Formula  Symmetry  Case  Method  E_ad of O using r²SCAN [eV]  r²SCAN adsorption energy of OOH [eV]  Atomic oxygen adsorption energy minus OOH adsorption energy from the r²SCAN meta-GGA [eV]
Cu3 Na1 O12 Ti4(110) surface  Im-3, #204  slab: large  DFT-r2SCAN  2.52  3.88  -1.35